With vdW-DF2, we obtain for Eu1 Ge1 K2 Se5 [P2_1/c, no. 14] (remark: it relaxed far from the starting structure) a μ_spin(Eu) of 6.75 μ_B.
With HSE06, we obtain for Eu1 P2 Zn2 [P-3m1, no. 164] a μ_spin(Eu) of 6.89 μ_B.